Calculated properties

Within DFT (r2SCAN), CaFe2O4-type strontium yttrium oxide is found to have a compressive thermal stress along a per unit temperature rise in a fixed cell at 300 K of 3.6 MPa/K, a b-axis thermal pressure coefficient at 300 K of 4.0 MPa/K and a thermal pressure coefficient along the c axis at 300 K of 3.3 MPa/K.